Simulation summary

At the r2SCAN level, Na3TiF8 (No. 63) shows a c-axis hole effective mass of 7.9 m_0.
At the r2SCAN level, RbTlHg2F8 (No. 10) shows a hole effective mass along the b axis of 2.3 m_0, a hole mass 3° off [101] of 7.1 m_0 and a hole mass 24° off [10−1] of 27 m_0.
At the r2SCAN+rVV10 level, C5H5Br2N3 (No. 60) shows an effective hole mass parallel to a of 1.2 m_0, a hole effective mass along the b axis of 6.3 m_0 and a c-axis hole effective mass of 14 m_0.
According to r2SCAN+rVV10, Li2NpTe3 (C2/m) has a hole effective mass along the b axis of 1.2 m_0, a hole mass 10° off [10−1] of 1.3 m_0 and a hole mass 11° off [101] of 1.6 m_0.